{"compound": "SnCrAuSe3", "space_group": "Cmcm", "method": "r²SCAN", "magnitude of the Cr spin magnetic moment with spin-orbit coupling [μB]": 3.04, "total spin magnetic moment with spin-orbit coupling [μB per formula unit]": 3.03}
{"compound": "NaTiPdAgBi2", "space_group": "I212121", "method": "r²SCAN", "volumetric mass density [g cm⁻³]": 8.42, "energy above the lowest-energy combination of other phases [meV/atom]": 106, "energy of cohesion [eV atom⁻¹]": 3.12}
{"compound": "PbInBr2F", "space_group": "Pmmn", "method": "r²SCAN+rVV10", "energy above hull (E_hull) [meV/atom]": 80, "energy of cohesion [eV atom⁻¹]": 3.27, "volumetric mass density [g cm⁻³]": 5.80, "ΔEf with SOC [eV atom⁻¹]": -1.282}
{"compound": "Co2CdO3", "space_group": "P3m1", "method": "rVV10+SOC", "remark": "not the ground state", "net magnetization [μB per atom]": 0.97}
{"compound": "P63/mmc CuS(0001) on Fm-3m Cu(110), fit 3", "method": "r²SCAN+rVV10", "minimum atom–atom distance between film and substrate [Å]": 2.18}
{"compound": "Ta4InSnC2", "space_group": "Amm2", "method": "SevenNet-l3i5 (machine-learned potential)", "volume [Å³ per atom]": 16.0}
{"compound": "C14H9IN2", "space_group": "P-1", "method": "r²SCAN+rVV10", "I-site Vzz [×10²¹ V/m²]": 107, "iodine electric field gradient (EFG) asymmetry parameter": 0.03, "absolute value of eQV_zz/h at the iodine nucleus [MHz]": 1784, "highest-frequency I NQR line [MHz]": 535}
{"compound": "Ga2Rb3As2", "space_group": "Immm", "method": "LDA", "volumetric mass density [g cm⁻³]": 4.31, "energy above the lowest-energy combination of other phases [meV/atom]": 2, "density of states at the Fermi energy [per eV per atom]": 0.33}